DFT results

Ta<sub>5</sub>Se<sub>8</sub> in C2/m, no. 12
functional: r2SCAN
relative change in magnetic moment per unit volumetric strain, (dM/M)/(dV/V): 0.98
K: 79.9 GPa

LaPO4 in P6222
functional: r2SCAN
energy above hull (E<sub>hull</sub>): 36 meV per atom
crystal binding energy relative to isolated atoms: 6.38 eV atom⁻¹
theoretical density: 3.97 g/cm^3
measured: LaPO4 (monazite, P21/c): density = 5.08 g/cm³ (calculated from cell)

(110)-oriented La<sub>2</sub>CoPtGe<sub>4</sub> surface in Amm2, no. 38, film 4.6 angstroms in thickness
functional: HSE06
remark: doubtful: it includes the strain energy of another functional's geometry
surface formation energy: 1.28 J/m2

Cs2PtI6 in Fm-3m, electrons
functional: r2SCAN + spin-orbit coupling
remark: The undoped crystal's own electrons and holes change the coefficient by 10 μV/K or more up to 10¹⁸ per cm³ at 600 K and up to 10¹⁹ at 900 K, and the second set's often at heavier doping and lower temperature too. Those values hang on the gap, and on giving electrons and holes the same relaxation time. r2SCAN usually makes a gap too narrow. HSE06 gives these bands a gap of 1.04 eV
absolute Seebeck coefficient S(T = 300 K) at doping level N = 1e+18 cm⁻³: -465 uV/K
absolute Seebeck coefficient S(T = 300 K) at doping level N = 1e+19 cm⁻³: -270 uV/K
absolute Seebeck coefficient S(T = 300 K) at doping level N = 1e+20 cm⁻³: -105 uV/K
absolute Seebeck coefficient S(T = 300 K) at doping level N = 1e+21 cm⁻³: -24 uV/K

LaOsSi<sub>3</sub> in I4mm, no. 107
functional: r2SCAN
TCR at 300 K: 0.38 % per K
electrical resistivity at 77 K: 4.1 μΩ·cm
resistivity of a 8 nm nanowire along the most favorable of the three axes at 300 K: 36 μΩ·cm
current-weighted carrier mean free path ℓ (300 K): 6.3 nm
Drude relaxation time at 300 K: 9.1 fs
electronic heat conductivity λ<sub>e</sub> at 300 K by the Wiedemann–Franz–Lorenz law: 23 W/mK

uranium oxytelluride (UOTe) in P4/nmm, no. 129
functional: AM05+U
maximum site-projected spin moment: 2.273 μB
measured: ordered moment = 2.7 μB (for U, 78 K)

(100)-oriented Zn<sub>4</sub>P<sub>6</sub>N<sub>12</sub>S surface in I-43m, no. 217, terminated by half a layer of P over 2 Zn
functional: r2SCAN
surface formation energy: 2.13 J/m2

Sr<sub>3</sub>MgZn<sub>2</sub> in P4/mmm, no. 123
functional: r2SCAN
orbital-resolved DOS at E<sub>F</sub> for Sr 4d (eV⁻¹ per Sr atom): 0.84
orbital-resolved DOS at E<sub>F</sub> for Zn 3d (eV⁻¹ per Zn atom): 0.005

ScAgSn in P6<sub>3</sub>mc, no. 186
functional: r2SCAN
⟨q<sub>Bader</sub>⟩(Sc): 1.54 e
⟨q<sub>Bader</sub>⟩(Ag): -0.84 e
⟨q<sub>Bader</sub>⟩(Sn): -0.69 e

anticotunnite lithium oxide, (001) in-plane biaxial strain of +2.4%, no out-of-plane cell relaxation
functional: PBE0
calculated E<sub>g</sub>: 7.82 eV
measured: unstrained Li2O (Fm-3m): band gap = 8.0 eV (single crystal)

hexagonal tungsten carbide in P-6m2, no. 187, p-type conduction
functional: HSE06 + spin-orbit coupling
absolute Seebeck coefficient S(T = 900 K) at doping level N = 1e+18 cm⁻³: 14 uV/K
absolute Seebeck coefficient S(T = 900 K) at doping level N = 1e+19 cm⁻³: 14 uV/K
absolute Seebeck coefficient S(T = 900 K) at doping level N = 1e+20 cm⁻³: 15 uV/K
absolute Seebeck coefficient S(T = 900 K) at doping level N = 1e+21 cm⁻³: 30 uV/K

amorphous La51Si41Ti8 oxynitride with 27% N
functional: a learned potential
mass per unit volume: 4.881 g/cm^3
number density: 67.820 atoms/nm³
average coordination number of the cations: 5.668